Computed values

triclinic C3H5N9 [No. 2], at 3 GPa; HSE06+BSE; binding energy E_b of the lowest-energy direct exciton: 0.966 eV; 589 nm refractive index with excitonic contributions included: 1.870